At the r2SCAN+U level, SrV6O11 (Cc) shows an energy above the hull (EAH) of 6 meV/atom and a D_calc of 4.95 g/cc.
At the SCAN level, GaCuMg4 (I422, #97) (8 GPa) shows a density of electronic states g(E) within roughly 0.2 eV on either side of the Fermi level of 0.333 states/eV per atom.